First-principles data

According to r2SCAN, spinel Sn₂GeN₄ has a formation energy of 0.11 eV/atom.

At the HSE06 level, ZnInGaSe₄ (space group I4̄) shows an electronic permittivity of 6.61, a refractive index of 2.57, a birefringence of 0.008, a reflectance below the gap of 0.194 and an electronic polarisability of 27.4 Å³ per formula unit.

At the r2SCAN level, tetragonal Pt₃Al (space group P4/mbm) shows an absorption of a small sphere in water (400 to 700 nm) of 11 μm²/μm³ and an absorption of a small sphere in water (700 to 1350 nm) of 4.5 μm²/μm³.

According to r2SCAN, a (110)-oriented surface of Ti₃VCo₄ (space group P4/mmm) (4.1 Å slab) (remark: doubtful) has a density of states within about 0.2 eV of the Fermi level of 0.693 states/eV per atom, a spin polarisation near the Fermi level of 3.18 % and a largest spin moment on one atom of 1.355 μB.

At the r2SCAN level, CaPd5B2 (space group Immm) (remark: elastically unstable) shows an elastic constant (C44) of -33.8 GPa, an elastic constant (C55) of 106 GPa and an elastic constant (C66) of 54.6 GPa.

At the PBEsol level, Zn₄TaPN₆ (space group Cm) shows a volume of 11.4 Å³/atom.

At the r²SCAN+rVV10 level, Y3As2 (space group P-3m1) shows a field gradient Vzz (As) of 3.60 ×10²¹ V/m², a field gradient's asymmetry (As) of 0.00, a quadrupole coupling size (As) of 27.0 MHz and a highest NQR line (As) of 13.5 MHz.

According to r2SCAN, Pd₃PtAg (space group C2/m) has a plasma frequency of 4.47 eV, a rms Fermi velocity of 3.38 ×10⁵ m/s, a resistivity times mean free path of 10.5 ×10⁻¹⁶ Ω m², a lowest plasma frequency of 3.55 eV, a highest plasma frequency of 5.51 eV and a resistivity times mean free path along best axis of 6.80 ×10⁻¹⁶ Ω m².